Crystal & Symmetry & Functional & Mean distance from Y to its 6 nearest neighbours [Å] & Mean distance from Lu to its 6 nearest neighbours [Å] \\
\hline
YLu3Sc4In2N10 & C2 & hybrid DFT (HSE06) & 2.377 & 2.341 \\